Calculated properties

[DFT-PBEsol] CaMg5ZnCu [C2/c]: cell volume V = 695.6 Å³, number of atoms in the cell = 32
[DFT-r2SCAN] BaCaSn2Sb4 [I4/mmm]: volume of the conventional unit cell = 494.1 Å³, number of formula units Z = 2
[DFT-PBEsol] HfVSe4 [Cmmm]: unit cell volume = 273.8 Å³, number of atoms in the cell = 12
[DFT (LDA)] AlSb: cell volume V = 227.0 Å³, number of formula units Z = 4
[optB86b-vdW] Mo3SeF24 [Fm-3m]: cell volume V = 2032 Å³, number of formula units Z = 4
[DFT (LDA)] Ni3Ag3Al2 [Pmm2]: cell volume = 105.6 Å³, number of formula units Z = 1
[DFT-PBEsol] Mo2BP [P63/mmc]: unit cell volume = 100.7 Å³, number of atoms in the cell = 8
[PET-MAD-S 1.6 (machine-learned potential)] ordered In0.4Ga0.2Al0.4As [R3m]: unit cell volume (hexagonal axes) = 751.4 Å³, number of atoms in the cell = 30